Computed values

Compound & Symmetry & Functional & E$_f$ [eV/atom] \\
\hline
orthorhombic As1 Cs1 O3 & Pbcm, orthorhombic & r2SCAN+rVV10 & -1.70 \\
Y3ScZn4 & Im-3m & DFT (r2SCAN) & -0.37 \\